{"compound": "Nb5Te8", "space_group": "C2/m, No. 12", "method": "r2SCAN+rVV10", "niobium 4d occupation number per atom": 4.3, "barycentre of the filled part of the Nb 4d band referenced to the Fermi energy [eV]": -2.28, "tellurium 5s occupation number per atom": 1.7, "barycentre of the filled part of the Te 5s band referenced to the Fermi energy [eV]": -11.46, "tellurium 5p occupation number per atom": 4.2, "barycentre of the filled part of the Te 5p band referenced to the Fermi energy [eV]": -3.15}
{"compound": "Ac3NpO7", "space_group": "Cmcm", "method": "r2SCAN+U", "actinium 6d occupation number per atom": 1.0, "occupied Ac 6d band centre relative to the VBM [eV]": -3.03, "actinium 5f occupation number per atom": 0.4, "occupied Ac 5f band centre relative to the VBM [eV]": -2.34, "neptunium 6d occupation number per atom": 1.5, "occupied Np 6d band centre relative to the VBM [eV]": -3.92}